We ran r2SCAN+rVV10 on C6H8Cl2N2O2Zn [Pc] and found that its hole mass (at 30° from [101]) is 4.7 m_e, its hole mass (along b) is 4.8 m_e and its hole mass (at 8° from [10−1]) is 14 m_e.
When substitutional Al on the Ge site at the TiGe2(010)/Ge(001) interface (1.24 x 10^14 cm^-2) is calculated with DFT (r2SCAN) (remark: the contact is strongly strained; an idealized interface; this method failed its lab check), the segregation energy (from the interior of Ge) is -0.51 eV, the segregation energy (from the interior of TiGe2) is -0.06 eV and the partition energy (inside TiGe2 less inside Ge) is -0.44 eV.
We ran r2SCAN+D4 on the (010) surface of Hg2Zn3Se4Te [R3m] (4.2 Å film) (remark: doubtful: it includes the strain energy of another functional's geometry) and found that its surface energy is 0.29 J/m2.
When Cu8Ga7OsO16 [P1] is calculated with r2SCANh, the calculated band gap is 0.67 eV.